First-principles data

DFT (r2SCAN) predicts that monoclinic InCr5Se8 [Cm, #8] has a net magnetic moment of 15.00 μB per formula unit.

DFT (r2SCAN) predicts that monoclinic Na2Cu(NO3)4 [P21/c, #14] has a net magnetic moment of 1.00 μB per formula unit.

DFT (r2SCAN) predicts that tetragonal ZrTiAsH [P4/nmm, #129] has a net magnetic moment of 0.00 μB per formula unit.

DFT (r2SCAN) predicts that monoclinic Li4HgAs2 [C2/m, #12] has a net magnetic moment of 0.00 μB per formula unit.

DFT-PBEsol predicts that orthorhombic Ni2Co7 [Immm, #71] (remark: another spin order may be lower) has a net magnetic moment of 12.59 μB per formula unit.

DFT-PBEsol gives tetragonal potassium cobalt trifluoride (KCoF3) [P4/mmm, #123] a net magnetic moment of 0.00 μB per formula unit.

r²SCAN+rVV10 predicts that tetragonal Ga2TeS2 [I41md, #109] has a net magnetic moment of 0.00 μB per formula unit.

r²SCAN+rVV10 gives Zn2SeS [P3m1] a net magnetic moment of 0.00 μB per formula unit.

DFT-PBE predicts that Mg2Zr3Bi3 [P63/mcm] has a net magnetic moment of 0.00 μB per formula unit.

r²SCAN+rVV10 gives hexagonal Sn6SiO8 [P63mc, #186] a net magnetic moment of 0.00 μB per formula unit.

HISS predicts that rhombohedral Co2Ag3 [R-3m, #166] (remark: doubtful: it relaxed to a cell whose proportions differ from the given one's by over 8%; another spin order may be lower) has a net magnetic moment of 3.85 μB per formula unit.

hybrid DFT (HSE06) gives orthorhombic K2AgP [Cmcm, #63] a net magnetic moment of 0.00 μB per formula unit.

DFT (r2SCAN) predicts that monoclinic TiInAl2N4 [Pm, #6] (remark: another spin order may be lower) has a net magnetic moment of 0.90 μB per formula unit.

DFT-PBE predicts that trigonal CsInSn2S6 [P-31m, #162] has a net magnetic moment of 0.00 μB per formula unit.

hybrid DFT (HSE06) predicts that trigonal HfZrSe3S [P3m1, #156] has a net magnetic moment of 0.00 μB per formula unit.

DFT (r2SCAN) gives RbZnP [P63/mmc] a net magnetic moment of 0.00 μB per formula unit.